First-principles data

| crystal | symmetry | functional | cohesive energy per atom [eV atom⁻¹] | D_calc [g/cm3] |
|---|---|---|---|---|
| orthorhombic La3AgO | Cmcm, orthorhombic | r2SCAN+rVV10 | 5.06 | 7.11 |